- ScNi5 (space group Cmmm, no. 65): MACE-MPA-0 (machine-learned potential) unit cell volume 146.2 Å³, number of formula units Z 2
- Ag2AlGaSSe3 (space group P1, no. 1): PBEsol unit cell volume 185.4 Å³, number of atoms in the cell 8
- SbSBr (space group Pnma, no. 62): HSE06+D3 unit cell volume (Z = 4) 302.9 Å³
- LiMgNiBi (space group F-43m, no. 216): HSE06 unit cell volume 266.9 Å³, number of formula units Z 4
- Ba6IrAu (space group C2/m): r²SCAN unit cell volume 827.8 Å³, number of formula units Z 2
- SnGe2Sb2Se6 (space group R3m): r²SCAN+rVV10 unit cell volume (hexagonal axes, 33 atoms) 854.5 Å³, volume per atom 25.89 Å³
- hcp Ag: PBEsol unit cell volume (2 atoms) 33.39 Å³
- Co3Ge (space group Pm-3m): HSE12s unit cell volume (4 atoms) 50.97 Å³
- Sc2ZnAg (space group Fm-3m, no. 225): r²SCAN unit cell volume (16 atoms) 308.5 Å³
- KLuW2O8 (space group C2/c, no. 15): rVV10 unit cell volume (48 atoms) 636.0 Å³
- KBaBiWO6 (space group F-43m): r²SCAN unit cell volume 612.4 Å³, number of formula units Z 4, volume per atom 15.31 Å³
- K2NiAlO4 (space group I-4, no. 82): r²SCAN+U unit cell volume 233.9 Å³, number of atoms in the cell 16
- Mg2Fe6Ni6As7 (space group P-6, no. 174): r²SCAN unit cell volume (21 atoms) 287.5 Å³
- NaNbO3 (space group Pnma, no. 62): r²SCAN unit cell volume 234.2 Å³, number of formula units Z 4, volume per atom 11.71 Å³
- Zr3TiOs3Si2 (space group P-62m, no. 189): r²SCAN unit cell volume (Z = 1) 149.4 Å³
- Sn3P4 (space group P-43m, no. 215): r²SCAN unit cell volume 176.7 Å³, number of atoms in the cell 7, volume per atom 25.25 Å³
- K3Sc3Zr2O10 (space group Cmcm, no. 63): r²SCAN+rVV10 unit cell volume 1105 Å³, number of atoms in the cell 72, volume per atom 15.35 Å³
- BaBe(PO4)F (space group Cc, no. 9): r²SCAN unit cell volume 398.7 Å³, number of formula units Z 4
- Al5AsSb4 (space group R3m, no. 160): PET-OMAD-S (machine-learned potential) unit cell volume (hexagonal axes) 835.1 Å³, number of formula units Z 3
- In3Lu4Ga (space group P4/mmm, no. 123): r²SCAN unit cell volume (8 atoms) 189.7 Å³
- MnZn (space group P4/mmm, no. 123): MS-PBEl unit cell volume 27.05 Å³, number of formula units Z 1, volume per atom 13.52 Å³
- ScGaInAlN4 (space group Pm, no. 6): LAK unit cell volume 105.5 Å³, number of formula units Z 1, volume per atom 13.19 Å³
- In2Ti2O7 (space group C2/m, no. 12): SevenNet-l3i5 (machine-learned potential) unit cell volume (Z = 2) 312.2 Å³
- W2Ag (space group I4/mmm, no. 139): PBE unit cell volume (Z = 2) 98.82 Å³, volume per atom 16.47 Å³
- Sc2CdGa3 (space group P3m1): optB88-vdW unit cell volume 115.4 Å³, number of atoms in the cell 6
- scheelite-type KReO4: r²SCAN+rVV10 unit cell volume 391.2 Å³, number of formula units Z 4
- HfTiCrIr (space group I4/mmm, no. 139): MACE-MPA-0 (machine-learned potential) unit cell volume 251.6 Å³, number of formula units Z 4, volume per atom 15.72 Å³
- Gd2MgSe4 (space group Fd-3m, no. 227): r²SCAN+rVV10 unit cell volume (56 atoms) 1590 Å³, volume per atom 28.40 Å³
- Sb4STe5 (space group Cm): r²SCAN+D3(BJ) unit cell volume (20 atoms) 630.2 Å³
- Hf4Si2CN (space group P-3m1, no. 164): r²SCAN+D3(BJ)-ATM unit cell volume (8 atoms) 119.9 Å³
- CuAu6In3 (space group R-3): r²SCAN unit cell volume (hexagonal axes) 1135 Å³, number of atoms in the cell 60
- SnZnSeTe (space group P21/m, no. 11): rev-vdW-DF2 unit cell volume (Z = 2) 221.5 Å³